Computed values

Q: What does r2SCAN+U give for orthorhombic Mn2NiLi2O6 (Cmce)?
A: The theoretical density is 4.27 g/cc.

Q: What does r2SCAN give for monoclinic ZnI2O6 (P21)?
A: The computed band gap of the nonpolar reference structure is 2.07 eV.

Task: estimate the HSE06 result for tetragonal Al3Ru2Mg(101) (P4/mmm) (film 11.7 angstroms in thickness).
Answer: DOS within ~0.2 eV of E_F 0.269 states/eV per atom

Q: What does PBEsol give for trigonal Ga4In2As3Sb3 (P3m1)?
A: The wavenumber of the lowest-lying optical phonon at the Brillouin zone centre (negative if imaginary) is 27.08 cm⁻¹.

Q: What does HSE06 give for orthorhombic ZnK2O2 (Ibam)?
A: The magnetic moment per atom is 0.0 μB per atom.

Q: What does r2SCAN give for monoclinic AmSbO4 (P21/c)?
A: The atomic volume is 13 Å³/atom.

Task: estimate the rVV10 result for tetragonal AlPtLaSi2 (I4mm).
Answer: atomic volume 20 Å³/atom

Q: What does r2SCAN give for orthorhombic TaInZn2N4 (Pmn21) (at a temperature of 300 K)?
A: The median mean free path Λ of thermal energy carriers is 180 nm, the median speed of heat-carrying phonons is 2.6 km s⁻¹ and the median lifetime of heat-carrying phonons is 57 ps.

Task: estimate the r2SCAN result for monoclinic V5TlS8 (Cm).
Answer: E_f -1.2 eV atom⁻¹

Task: estimate the r2SCAN result for orthorhombic Zn4LaCa2Si4 (Immm).
Answer: perceptual lightness L* 73, color coordinate a* 2, CIE 1976 b* coordinate -8 and chroma (C*_ab) 8

Task: estimate the r2SCAN result for tetragonal In4PdY5 (P4/mmm).
Answer: d ln μ/d ln V of the magnetic moment μ 0.39 and hydrostatic bulk modulus 66.5 GPa

Task: estimate the r2SCAN+rVV10 result for V_Fe⁰ (next to 2 Co, 6 Fe and 4 Ni) in monoclinic Ni3Co3Fe4 (Pm) (40-site supercell).
Answer: DOS within ~0.4 eV of E_F 0.826 states/eV per atom, near-E_F spin polarization -68.38 %, net spin magnetic moment per cell 72.56 μB and largest on-site spin moment 3.072 μB

Task: estimate the r2SCAN result for the 193Ir nuclear gamma resonance (NGR) spectrum of trigonal IrAlPdO6 (P-31c).
Answer: isomeric shift of iridium referred to Ir metal 0.27 mm/s

Q: What does r2SCAN+rVV10 with HSE06 band edges give for α-Pt2Si(112) on top of rhombohedral MoS2(0001) (remark: this method failed a lab check: a barrier's change between two metals on one substrate)?
A: The E_c − E_F at the interface is 0.600 eV and the E_F − E_v at the interface is 0.811 eV.

Q: What does r2SCAN+rVV10 give for amorphous 60.2Ta2O5·25Al2O3·14.8ZrO2 (remark: a learned potential made the glass)?
A: The mass per unit volume is 6.39 g/cc.

Q: What does HSE06 + spin-orbit coupling give for an AlP0.375Sb0.625/AlP0.25Sb0.75 heterostructure, strained to InP (001)?
A: The conduction band lineup (AlP0.25Sb0.75 measured from AlP0.375Sb0.625) is 0.0678 eV, the valence band lineup (AlP0.375Sb0.625 measured from AlP0.25Sb0.75) is -0.173 eV, the computed band gap of AlP0.375Sb0.625 is 1.38 eV and the computed band gap of AlP0.25Sb0.75 is 1.28 eV.

Task: estimate the PET-OMat-S (machine-learned potential) result for tetragonal Zn4NiPt5 (P4/mmm).
Answer: elastic stiffness coefficient c44 79.77 GPa, Poisson's ratio (Voigt–Reuss–Hill average) 0.346, longitudinal acoustic velocity (polycrystalline average) 4.161 km s⁻¹, S-wave velocity of the polycrystalline material 2.018 km s⁻¹ and θ_D from the mean sound velocity 277.8 K

Q: What does r2SCAN+rVV10 with HSE06 band edges give for marcasite-type CuSe2(010) on top of hexagonal WSe2(0001) (remark: this method failed a lab check: a barrier's change between two metals on one substrate)?
A: The E_c − E_F at the interface is 1.31 eV and the E_F − E_v at the interface is 0.109 eV.

Task: estimate the r2SCAN result for hexagonal Ti2GeN (P63/mmc).
Answer: shear elastic modulus 93.3 GPa, modulus of elasticity 239 GPa, Poisson's ratio ν 0.28, theoretical density 5.94 g/cc, hydrostatic bulk modulus 178 GPa and elastic anisotropy index Aᵁ 0.46

Task: estimate the HSE06 result for orthorhombic C5H10ClNO (P212121).
Answer: computed VBM–CBM gap 5.9 eV

Task: estimate the r2SCAN+rVV10 result for cubic ZnS(110)/tetragonal InGaP2(001) [zincblende (100)].
Answer: separation work 0.55 J/m^2, shortest nearest-neighbour distance across the interface 2.26 angstrom and interface dipole Δ 0.60 eV

Task: estimate the r2SCAN result for HfSnSi2O7 (C2).
Answer: stiffness matrix element C11 288 GPa, stiffness matrix element C12 64.1 GPa, stiffness matrix element C13 98.5 GPa, stiffness matrix element C22 156 GPa, stiffness matrix element C23 106 GPa and stiffness matrix element C33 208 GPa

Q: What does r2SCAN give for rhombohedral ZnPt3CaSr (R3m)?
A: The wavenumber of the lowest-lying optical phonon at the Brillouin zone centre (negative if imaginary) is 75.06 cm⁻¹.

Q: What does r2SCAN+U give for monoclinic ReFeSr2O6 (C2/m)?
A: The mean Bader effective charge Q_B of Sr is 1.64 e, the mean Bader effective charge Q_B of Fe is 1.57 e, the mean Bader effective charge Q_B of Re is 2.77 e and the mean Bader effective charge Q_B of O is -1.27 e.

Q: What does r2SCAN+rVV10 give for trigonal Tc2HgSrO8 (P-3m1)?
A: The minimum Tc–O interatomic distance is 1.69 angstrom, the minimum Sr–O interatomic distance is 2.48 angstrom and the minimum Hg–O interatomic distance is 3.10 angstrom.

Q: What does r2SCAN+rVV10 give for tetragonal HgCdTe2(100) [zincblende (110)]/cubic CdS(110)?
A: The separation work is 0.305 J/m^2, the shortest nearest-neighbour distance across the interface is 2.54 angstrom and the interface dipole Δ is -0.398 eV.

Q: What does r2SCAN give for Sc2InS (R3m)?
A: The E_f is -1.3 eV atom⁻¹.

Q: What does HSE06 give for H_i in orthorhombic ZnCu2SiSe4 (Pmn21)?
A: The (−/+) CTL above the VBM is 0.73 eV and the (−/+) CTL below the CBM is 1.02 eV.

Task: estimate the HSE06 result for monoclinic CrVP8 (C2) (remark: doubtful: it includes the strain energy of another functional's geometry).
Answer: E_f -0.3 eV atom⁻¹

Task: estimate the HSE06 result for F on O's site next to interstitial H in InGaZnO4 (P2/m) (an ordered alloy).
Answer: pair binding energy (Fermi level at the valence band maximum, positive = bound) -0.09 eV, pair binding energy (Fermi level in the middle of the gap, positive = bound) -0.09 eV, pair binding energy (Fermi level at the conduction band minimum, positive = bound) -0.09 eV and pair binding energy (neutral pair from neutral constituents, positive = bound) -0.09 eV

Q: What does r2SCAN give for GdMgPt (P-62m)?
A: The DOS at E_F with SOC is 0.65 per eV per atom.

Q: What does r2SCAN give for orthorhombic IrFePb2O8 (Cmmm)?
A: The PDOS(E_F) of lead 6s orbitals per eV per atom of Pb is 0.012, the PDOS(E_F) of lead 6p orbitals per eV per atom of Pb is 0.013, the PDOS(E_F) of iron 3d orbitals per eV per atom of Fe is 0.055, the PDOS(E_F) of iridium 5d orbitals per eV per atom of Ir is 0.28 and the PDOS(E_F) of oxygen 2p orbitals per eV per atom of O is 0.041.